First-principles data

r²SCAN+rVV10 predicts that KYbBi in P4/nmm, no. 129 has an electron effective mass of 0.61 m_e.